Simulation summary

compound & symmetry & system & functional & remark & result \\
\hline
ScO2 & C2/m & +3% uniaxial strain along [100], other dimensions held & BLYP & - & lowest optical phonon at the zone centre (negative if imaginary) 182.0 cm⁻¹ \\
YAu2GaAl & P4/nmm & - & r2SCAN & doubtful: two programs disagree under PBEsol & refractive index at 193 nm 1.077 \\
ordered InSe0.25S0.75 & Pmn2_1 & conduction electrons & r2SCAN with spin–orbit coupling & The undoped crystal's own electrons and holes change the coefficient by 10 μV/K or more up to 10¹⁸ per cm³ at 900 K, and the second set's often at heavier doping and lower temperature too. Those values hang on the gap, and on giving electrons and holes the same relaxation time. r2SCAN usually makes a gap too narrow. HSE06 gives these bands a gap of 1.48 eV & Seebeck coefficient at 600 K (doping 1e+18 per cm³) -500 μV/K; Seebeck coefficient at 600 K (doping 1e+19 per cm³) -304 μV/K; Seebeck coefficient at 600 K (doping 1e+20 per cm³) -130 μV/K \\
TiTc(100) on ScVO4(110) & - & - & r2SCAN+rVV10 & - & shortest distance across 1.89 Å; interface dipole -1.79 eV \\